DFT results

r2SCAN+rVV10 predicts that BaAs in Immm has an energy above hull of 48 meV/atom, a cohesive energy of 3.90 eV/atom and a density of 4.69 g/cm³. r²SCAN gives AcNiGa2 in Cmmm a width of hyperbolic range of 0.00 eV and a mean interband ε2 from 800 to 2500 nm of 31. r²SCAN gives the (111) face of MnFe2B2 in Cmmm a work function of 4.7 eV. r2SCAN+rVV10 gives TeSe in Fddd an electron mass (along b) of 0.39 m_e, an electron mass (along c) of 0.48 m_e and an electron mass (along a) of 3.0 m_e. r²SCAN gives Y2Fe2C3 in C2/m a states at the Fermi level of 0.45 per eV per atom. r2SCAN+rVV10 gives C6H14Cl2Na2O9S2 in C2/c a field gradient Vzz (Na) of -0.52 ×10²¹ V/m², a field gradient's asymmetry (Na) of 0.05, a quadrupole coupling size (Na) of 1.30 MHz, a highest NQR line (Na) of 0.651 MHz, a field gradient Vzz (S) of -1.81 ×10²¹ V/m² and a field gradient's asymmetry (S) of 0.43. r2SCAN+U predicts that Ti3SnNb2O13 in P2/m has a theoretical band gap of 2.6 eV. r2SCAN+D3(BJ) predicts that TiPtSe4 in P2/m has a density of 7.057 g/cm³, a mean distance to the nearest neighbour of 2.530 Å, a lattice constant a of 5.919 Å, a lattice constant b of 3.640 Å, a lattice constant c of 6.104 Å and a β of the conventional cell of 91.25 °.